PBE0 run on ZnSb2Te (space group R3m) finished: computed direct band gap = 0.869 eV
r2SCAN run on RhSrGeSi2 (space group I4mm) finished: real part ε_1 of the complex permittivity for 633 nm light = -7.8, dielectric loss factor ε″ at 633 nm wavelength = 12
r2SCAN+rVV10 run on Pm-3m Cu3Au(100) on Pnma Sr2Si(001), fit 2 finished: smallest cross-interface atomic separation = 2.44 Å, interface dipole barrier = 2.40 eV
r2SCAN+rVV10 run on C20H24N2O6S2 (space group P-1) finished: incompressibility = 14 GPa
r2SCAN run on chalcopyrite AGS (space group I-42d) finished: lattice vibrational free energy at 50 K = 35 meV per atom, lattice vibrational free energy at 100 K = 30 meV per atom, lattice vibrational free energy at 200 K = 9 meV per atom, lattice vibrational free energy at 298 K = -21 meV per atom, lattice vibrational free energy at 600 K = -157 meV per atom, lattice vibrational free energy at 1000 K = -396 meV per atom
HSE06 run on PtNi3Tl2Se6 (space group P-3m1) finished: computed smallest valence-to-conduction band separation at the same k-point = 1.34 eV, computed band gap including spin-orbit coupling = 0.87 eV, computed minimum direct band gap with spin-orbit coupling = 1.31 eV
r2SCAN run on Ga2Pt7Sr3 (space group R-3m) finished: Drude plasma frequency = 3.26 eV, root mean square (RMS) electron velocity on the Fermi surface = 4.71 ×10⁵ m/s, interconnect figure of merit ρλ = 22.8 ×10⁻¹⁶ Ω m², lowest free-carrier plasma energy = 2.79 eV, plasma frequency along the direction where it is highest = 4.03 eV, resistivity–mean free path product along the best axis = 15.9 ×10⁻¹⁶ Ω m²
r2SCAN+rVV10 shifted to the HSE06 gap run on aluminium sulphide (space group Cmc2_1) finished: long-wavelength refractive index = 2.29, electronic contribution to the dielectric constant = 5.26, n at 589 nm = 2.37, Δn(λ → ∞) = 0.109, 589 nm birefringence = 0.123, Abbe number V_d = 23
r2SCAN run on B2 ScIr (space group Pm-3m) (remark: without LO-TO splitting) finished: highest-frequency Γ mode without LO–TO splitting = 212 1/cm
r2SCAN and r2SCAN+rVV10 run on alpha-PtO2 (space group P-3m1) finished: highest polar LO phonon frequency = 651 1/cm
r2SCAN run on SnTl2F6 (space group P-3m1) finished: band gap pressure coefficient = -95.3 meV/GPa, computed change in band gap per unit volumetric strain = 3.13 eV, computed a_V (lowest direct gap) = 2.81 eV, bulk modulus B = 32.8 GPa
r2SCAN + spin-orbit coupling run on InCuPt2 (space group P4/mmm) (remark: The undoped crystal's own electrons and holes change the coefficient by 10 μV/K or more up to 10²¹ per cm³ at 300 K, up to 10²¹ at 600 K and up to 10²¹ at 900 K, and the second set's often at heavier doping and lower temperature too. Those values hang on the overlap, and on giving electrons and holes the same relaxation time) finished: intrinsic a-axis conductivity per unit relaxation time (σ_a/τ) at T = 300 K = 380 ×10¹⁸ per Ω m s, intrinsic a-axis conductivity per unit relaxation time (σ_a/τ) at T = 600 K = 380 ×10¹⁸ per Ω m s, intrinsic a-axis conductivity per unit relaxation time (σ_a/τ) at T = 900 K = 390 ×10¹⁸ per Ω m s, σ_cc/τ at zero doping and T = 300 K = 700 ×10¹⁸ per Ω m s, σ_cc/τ at zero doping and T = 600 K = 700 ×10¹⁸ per Ω m s, σ_cc/τ at zero doping and T = 900 K = 700 ×10¹⁸ per Ω m s
HSE06 run on alpha-quartz silicon dioxide, S–P complex (SO–PSi) finished: double donor level (+/2+) above E_v = 0.06 eV
HSE06 run on germanium, O–Ga complex (O_i–Ga_Ge) (remark: at or just beyond a band edge in HSE06) finished: transition level (-/+) above E_v = -0.09 eV, transition level (-/+) below E_c = 0.84 eV
r2SCAN run on FeCo4Pt5 (space group Pmmm) finished: magnetic moment on the iron atom = 3.34 μB
HSE06 run on GaCd2AgS4 (space group Pmn2_1), vacancy on the Ga sublattice (VGa) (remark: further charges may be stable) finished: transition level (+/3+) above E_v = 0.36 eV, transition level (+/3+) below E_c = 1.86 eV, transition level (-/+) above E_v = 1.16 eV, transition level (-/+) below E_c = 1.06 eV, transition level (3-/-) above E_v = 1.98 eV, transition level (3-/-) below E_c = 0.25 eV